Calculated properties

Task: estimate the DFT (PBEsol) result for Au2TlPb2Sn in P-4m2.
Answer: volume of the conventional unit cell 158.8 Å³ and number of atoms in the cell 6

Q: What does DFT-LDA give for KSrSb in F-43m, No. 216?
A: The unit-cell volume is 474.6 Å³ and the number of formula units Z is 4.

Q: What does DFT (PBE) give for ZnBC in P-6m2?
A: The unit cell volume (Z = 1) is 32.50 Å³.

Q: What does r²SCAN+rVV10 give for Ge2Ga2Te5 in P-3m1?
A: The volume of the conventional unit cell is 241.9 Å³ and the number of formula units Z is 1.

Task: estimate the PET-OMAD-S (machine-learned potential) result for GeSi2 in I-4m2, No. 119.
Answer: unit-cell volume 249.5 Å³, number of formula units Z 4 and volume per atom 20.79 Å³

Q: What does r2SCAN meta-GGA give for Ba6Ti2Nb10Si8O51 in P1, No. 1?
A: The unit cell volume is 1098 Å³ and the number of atoms in the cell is 77.

Task: estimate the DFT (PBEsol) result for stannite Zn2CuGaSe4 in I-42m, No. 121.
Answer: conventional cell volume (16 atoms) 352.3 Å³ and volume per atom 22.02 Å³

Q: What does DFT (PBE) give for In3Al2N2As3 in Cm?
A: The cell volume V is 408.1 Å³ and the number of formula units Z is 2.

Q: What does SCAN+rVV10 give for Rb4KH5 in R-3m, No. 166?
A: The cell volume (hexagonal axes) is 760.8 Å³, the number of atoms in the cell is 30 and the volume per atom is 25.36 Å³.

Task: estimate the HSE06+D3 result for InGaS3 in Cmc2_1, No. 36.
Answer: cell volume V (Z = 4) 451.3 Å³

Task: estimate the r2SCAN meta-GGA result for La2Pt4Al5 in Fmmm, No. 69.
Answer: volume of the unit cell 854.5 Å³ and number of formula units Z 4

Q: What does DFT (PBEsol) give for Hf2TiSnZn2N2 in Amm2, No. 38?
A: The unit-cell volume (16 atoms) is 234.1 Å³ and the volume per atom is 14.63 Å³.

Task: estimate the WC result for Ca2MgNP in P4/mmm, No. 123.
Answer: unit-cell volume (5 atoms) 91.99 Å³

Q: What does DFT (PBE) give for CaZn2As2 in P-3m1, No. 164?
A: The conventional cell volume is 107.1 Å³ and the number of atoms in the cell is 5.

Task: estimate the r2SCAN meta-GGA result for Ba3SrTaNbSe9 in P3m1.
Answer: cell volume 471.2 Å³ and number of atoms in the cell 15

Q: What does r2SCAN meta-GGA give for MnFeAs in P-62m, No. 189?
A: The volume of the conventional unit cell (Z = 3) is 117.6 Å³.

Task: estimate the DFT (PBEsol) result for CsRb3Pd2Se4 in Cm, No. 8.
Answer: unit cell volume 586.5 Å³, number of formula units Z 2 and volume per atom 29.33 Å³

Task: estimate the DFT-LDA result for Cs2PdTeO6 in P-3m1.
Answer: conventional cell volume (Z = 1) 177.5 Å³ and volume per atom 17.75 Å³

Task: estimate the HSE06 hybrid DFT result for Mo3Ni5 in Pmm2, No. 25.
Answer: unit cell volume 98.23 Å³ and number of formula units Z 1

Q: What does PET-OMat-S (machine-learned potential) give for RbZn2Al2 in I4/mmm (remark: doubtful: it relaxed to a cell whose proportions differ from the given one's by over 8%)?
A: The volume of the unit cell (Z = 2) is 242.7 Å³.

Q: What does r²SCAN+rVV10 give for C38H20N4O2 in P-1, No. 2?
A: The unit cell volume is 622.1 Å³, the number of atoms in the cell is 64 and the volume per atom is 9.720 Å³.

Task: estimate the MACE-MPA-0 (machine-learned potential) result for InGaAsBi in Cm, No. 8.
Answer: volume of the conventional unit cell (Z = 4) 501.4 Å³ and volume per atom 31.34 Å³

Q: What does r2SCAN meta-GGA give for orthorhombic Cu8SiSe6?
A: The cell volume is 531.9 Å³ and the number of formula units Z is 2.

Q: What does r²SCAN+rVV10 give for TiPtGe in P-6m2, No. 187?
A: The unit cell volume (3 atoms) is 45.58 Å³.